Compound  Symmetry  Theory  C44 [GPa]  Poisson's ratio (Voigt–Reuss–Hill average)  Polycrystalline longitudinal elastic wave velocity vl [km/s]  Polycrystalline shear wave velocity [km/s]  Debye temperature derived from elastic moduli [K]
Co5 Fe2 Ni1  I4/mmm, #139  PBEsol  160.8  0.303  6.374  3.390  513.3